First-principles data

r2SCAN+SOC run on NbMo3 (Immm) finished: cell volume V = 129.3 Å³, number of formula units Z = 2
r²SCAN run on Ga3In2P4Sb (Imm2) finished: cell volume = 479.4 Å³, number of formula units Z = 2
GGA-PBEsol run on Co2Ni9As (P4/mmm) finished: volume of the unit cell = 127.6 Å³, number of formula units Z = 1
GGA-PBEsol run on La2ZnIrO6 (P21/c) finished: cell volume (Z = 2) = 247.7 Å³
SOGGA11 run on K4F3Br (Pmmm) finished: volume of the unit cell = 250.4 Å³, number of formula units Z = 1
r²SCAN run on C3HS5Cl (P1) finished: cell volume = 196.9 Å³, number of formula units Z = 1, volume per atom = 19.69 Å³
r²SCAN run on K2CdSi (Cmcm) finished: cell volume V (Z = 4) = 530.1 Å³
GGA-PBEsol run on BaIrGa2 (R-3m) finished: unit cell volume (hexagonal axes, 12 atoms) = 276.0 Å³
mBEEF run on MoN (P63/mmc) finished: unit cell volume = 78.93 Å³, number of atoms in the cell = 8
BEEF-vdW run on Ta2O5 (Pmmn) finished: unit cell volume (Z = 2) = 199.6 Å³
r2SCAN+rVV10 run on CdSnSeTe (P3m1) finished: volume of the unit cell (8 atoms) = 258.3 Å³
r²SCAN run on V4C2SSe (P-6m2) finished: unit cell volume (8 atoms) = 93.73 Å³
PET-OMAD-S (machine-learned potential) run on IrSn (R-3m) finished: unit cell volume (hexagonal axes, Z = 3) = 105.3 Å³
GGA-PBEsol run on MgCd4S3Se2 (R3m) finished: unit cell volume (hexagonal axes) = 767.6 Å³, number of formula units Z = 3
GGA-PBEsol run on HgZn3S2Te2 (Cm) finished: volume of the unit cell = 397.8 Å³, number of formula units Z = 2, volume per atom = 24.87 Å³
GGA-PBE run on Ta4HfNbC2N4 (P3m1) finished: volume of the conventional unit cell = 136.0 Å³, number of formula units Z = 1